DFT results

tetragonal SnAl2S in I-42d | DFT (PBEsol) | cell volume V (Z = 4) 392.4 Å³
tetragonal V3NbPt4 in I4/mmm | SevenNet-0 (machine-learned potential) | unit cell volume 241.4 Å³ | number of atoms in the cell 16 | volume per atom 15.09 Å³
KCuHgF6 in P312 | r2SCAN meta-GGA | unit-cell volume (Z = 1) 150.2 Å³
trigonal Sc2Ge2S5 in P-3m1 | r2SCAN+rVV10 | volume of the unit cell (Z = 1) 186.1 Å³
HgCrTeO6 in C2/c | r2SCAN meta-GGA | conventional cell volume (36 atoms) 467.6 Å³ | volume per atom 12.99 Å³
triclinic Hf3Y4O12 in P-1 | r2SCAN meta-GGA | volume of the unit cell (19 atoms) 249.7 Å³
orthorhombic Ga2AsCl in Pmn2_1 | r2SCAN meta-GGA | volume of the conventional unit cell (8 atoms) 211.3 Å³
orthorhombic PtAg2Sr in Cmcm | HSE06 hybrid DFT | volume of the conventional unit cell (Z = 4) 361.9 Å³ | volume per atom 22.62 Å³
anatase-type zirconia | SCAN | unit cell volume 171.9 Å³ | number of formula units Z 4 | volume per atom 14.33 Å³
monoclinic YCCl in C2/m | DFT (PBE) | unit cell volume 265.4 Å³ | number of atoms in the cell 12
orthorhombic AgSbSe3 in Cmcm | HSE06 hybrid DFT | unit cell volume 506.8 Å³ | number of formula units Z 4 | volume per atom 25.34 Å³
BePbPAs in I212121 | DFT-LDA | volume of the conventional unit cell (Z = 4) 337.7 Å³ | volume per atom 21.11 Å³